{"formula": "KCoSe2", "sg": "R3m, rhombohedral", "xc": "mBEEF", "unit cell volume (hexagonal axes) [Å³]": 257.4, "number of atoms in the cell": 12}
{"formula": "Hf5Ru3", "sg": "P4/mmm, tetragonal", "xc": "LDA", "unit cell volume [Å³]": 136.7, "number of atoms in the cell": 8}
{"formula": "Fe7PdN", "sg": "I-4m2, tetragonal", "xc": "r2SCAN", "unit cell volume (18 atoms) [Å³]": 211.7, "volume per atom [Å³]": 11.76}
{"formula": "YTlGeCl6", "sg": "P312, trigonal", "xc": "SevenNet-l3i5 (machine-learned potential)", "unit cell volume (9 atoms) [Å³]": 294.1}
{"formula": "Ru4GeSi", "sg": "P4/mmm, tetragonal", "xc": "r2SCAN+rVV10", "unit cell volume (6 atoms) [Å³]": 89.63, "volume per atom [Å³]": 14.94}
{"formula": "CuPt-ordered InGaP2", "sg": "R3m", "xc": "r2SCAN", "unit cell volume (hexagonal axes, 12 atoms) [Å³]": 275.8, "volume per atom [Å³]": 22.98}
{"formula": "Y2GaAl3N6", "sg": "Cm, monoclinic", "xc": "MACE-MPA-0 (machine-learned potential)", "unit cell volume [Å³]": 314.5, "number of formula units Z": 2}
{"formula": "AgVTeO5", "sg": "P2_1/c, monoclinic", "xc": "r2SCAN", "unit cell volume (Z = 4) [Å³]": 445.4}
{"formula": "NaSbO3", "sg": "Imma", "xc": "r2SCAN", "unit cell volume [Å³]": 228.4, "number of atoms in the cell": 20}
{"formula": "Cu8SiGe3", "sg": "I4mm, tetragonal", "xc": "PET-OMAD-S (machine-learned potential)", "unit cell volume [Å³]": 315.6, "number of formula units Z": 2}
{"formula": "Sc3MgRu2", "sg": "P4/mmm, tetragonal", "xc": "PBEsol", "unit cell volume [Å³]": 110.5, "number of formula units Z": 1}
{"formula": "ZrHfSi2", "sg": "Pmmm", "xc": "PET-OMAD-S (machine-learned potential)", "unit cell volume [Å³]": 69.27, "number of formula units Z": 1}
{"formula": "Ga2In5P7", "sg": "Imm2, orthorhombic", "xc": "r2SCAN", "unit cell volume (Z = 2) [Å³]": 674.8}
{"formula": "La2Pt2O7", "sg": "Fd-3m", "xc": "r2SCAN", "unit cell volume [Å³]": 1171, "number of atoms in the cell": 88}
{"formula": "Ti2TlInSn2", "sg": "Pm, monoclinic", "xc": "r2SCAN", "unit cell volume (6 atoms) [Å³]": 127.2}
{"formula": "Y3C4", "sg": "P4/mnc", "xc": "r2SCAN", "unit cell volume [Å³]": 1054, "number of atoms in the cell": 70}
{"formula": "MgZnO2", "sg": "Pm", "xc": "PBEsol", "unit cell volume (12 atoms) [Å³]": 142.0}
{"formula": "ZnO", "sg": "F-43m", "xc": "rigid-ion Morse (force field)", "unit cell volume (8 atoms) [Å³]": 93.24}
{"formula": "InGaPAs", "sg": "R3m, rhombohedral", "xc": "PET-MAD-S 1.6 (machine-learned potential)", "unit cell volume (hexagonal axes) [Å³]": 291.6, "number of atoms in the cell": 12}
{"formula": "TaNbMoC2", "sg": "R3m, rhombohedral", "xc": "LDA", "unit cell volume (hexagonal axes, Z = 3) [Å³]": 178.5}
{"formula": "SrMg2As2", "sg": "P-3m1, trigonal", "xc": "WC", "unit cell volume (5 atoms) [Å³]": 123.3}
{"formula": "La4SnAsTe2", "sg": "P2/m", "xc": "MACE-MPA-0 (machine-learned potential)", "unit cell volume (8 atoms) [Å³]": 268.8}
{"formula": "MgLa4Cu", "sg": "P4/mmm", "xc": "r2SCAN", "unit cell volume [Å³]": 183.2, "number of formula units Z": 1}
{"formula": "PtCo3Al4", "sg": "P4/mmm, tetragonal", "xc": "r2SCAN", "unit cell volume (8 atoms) [Å³]": 96.43}